Calculated properties

InRuO₄ in P2/c was studied in r2SCAN shifted to the HSE06 gap, where its computed absorption onset energy minus bandgap equals 0.09 eV, its optical absorption edge at 10 μm⁻¹ (direct transitions only) equals 2.61 eV, its α_direct at λ = 589 nm equals 0.00 per μm and its ideal solar cell efficiency for a 0.5 μm thick absorber with direct absorption only equals 15.6 %.

CsHg2MnBr8 in P-1 was studied in r2SCAN+U+rVV10 shifted to the HSE06 gap, where its computed absorption onset energy minus bandgap equals 0.32 eV, its optical absorption edge at 10 μm⁻¹ (direct transitions only) equals 1.86 eV, its α_direct at λ = 589 nm equals 11 per μm and its ideal solar cell efficiency for a 0.5 μm thick absorber with direct absorption only equals 24.0 %.